compound  space group  functional  result
Th2Ni17  P63/mmc  r2SCAN meta-GGA  energy above the ground-state hull 20 meV per atom; cohesive energy per atom 5.00 eV per atom; Fermi-level density of states 1.11 per eV per atom; γ_bare 49.6 mJ/(mol K²); D_calc 10.2 g/cm³; ΔEf with SOC -0.217 eV per atom
Ba2AlBiAs  P21/m  r2SCAN+rVV10  energy above the ground-state hull 108 meV per atom; cohesive energy per atom 3.72 eV per atom; Fermi-level density of states 0.39 per eV per atom; γ_bare 4.55 mJ/(mol K²); D_calc 5.37 g/cm³; ΔEf with SOC -0.948 eV per atom
Fe3Ni2Pt4  C2/m  r2SCAN meta-GGA  energy above the ground-state hull 34 meV per atom; cohesive energy per atom 5.38 eV per atom; Fermi-level density of states 0.57 per eV per atom; γ_bare 12.06 mJ/(mol K²); D_calc 14.67 g/cm³; ΔEf with SOC -0.258 eV per atom
Ni6CuB2  Immm  r2SCAN meta-GGA  energy above the ground-state hull 71 meV per atom; cohesive energy per atom 5.05 eV per atom; Fermi-level density of states 0.49 per eV per atom; γ_bare 10.35 mJ/(mol K²); D_calc 8.58 g/cm³
Sc5Al2Te2  Cmce  r2SCAN meta-GGA  energy above the ground-state hull 0.0 meV per atom; cohesive energy per atom 4.38 eV per atom; Fermi-level density of states 0.85 per eV per atom; γ_bare 18.00 mJ/(mol K²); D_calc 4.32 g/cm³; ΔEf with SOC -0.838 eV per atom
TbFe2Al10  Cmcm  r2SCAN meta-GGA  energy above the ground-state hull 0.0 meV per atom; Fermi-level density of states 0.28 per eV per atom; γ_bare 8.7 mJ/(mol K²); D_calc 4.49 g/cm³; non-4f contribution to the total magnetic moment 0.00 μB per formula unit
Mn2FeGeN  P4/mmm  r2SCAN meta-GGA  energy above the ground-state hull 90 meV per atom; cohesive energy per atom 4.22 eV per atom; Fermi-level density of states 0.34 per eV per atom; γ_bare 3.95 mJ/(mol K²); D_calc 6.86 g/cm³
Ti4RhIr  C2/m  r2SCAN meta-GGA  energy above the ground-state hull 0.0 meV per atom; cohesive energy per atom 5.94 eV per atom; Fermi-level density of states 0.39 per eV per atom; γ_bare 5.58 mJ/(mol K²); D_calc 8.84 g/cm³; ΔEf with SOC -0.723 eV per atom